DFT results

HSE predicts that Ru3Si (space group Fm-3m) has a volume of the unit cell (Z = 4) of 216.6 Å³. HSE predicts that Ti3Mo3PdAl (space group R3) has a volume of the unit cell (hexagonal axes) of 370.1 Å³ and a number of atoms in the cell of 24. r²SCAN predicts that PaTcGe (space group Pnma) has a volume of the unit cell of 225.4 Å³, a number of atoms in the cell of 12 and a volume per atom of 18.78 Å³. LDA predicts that ZrScBa2O6 (space group Fm-3m) has a volume of the unit cell (40 atoms) of 565.5 Å³ and a volume per atom of 14.14 Å³. r²SCAN gives Mg3Pd (space group Cmcm) a volume of the unit cell of 315.4 Å³ and a number of atoms in the cell of 16. r²SCAN gives TaTi2Ge (space group P4/mmm) a volume of the unit cell (Z = 1) of 65.40 Å³. r2SCAN+rVV10 predicts that Zr5ZnSb2 (space group C2) has a volume of the unit cell of 678.7 Å³ and a number of formula units Z of 4. GGA-PBE predicts that VTaO5 (space group I4mm) has a volume of the unit cell of 244.1 Å³ and a number of formula units Z of 2. r2SCAN+rVV10 gives C26H20N6 (space group P-1) a volume of the unit cell (52 atoms) of 497.6 Å³ and a volume per atom of 9.570 Å³. r2SCAN+rVV10 gives BiBa2SbO6 (space group R-3) a volume of the unit cell (hexagonal axes, 30 atoms) of 468.3 Å³. LDA gives GaNi2Pt (space group P4/mmm) a volume of the unit cell of 48.07 Å³ and a number of atoms in the cell of 4. r2SCAN+rVV10 predicts that C19H17BrO2 (space group P21) has a volume of the unit cell of 763.6 Å³ and a number of formula units Z of 2.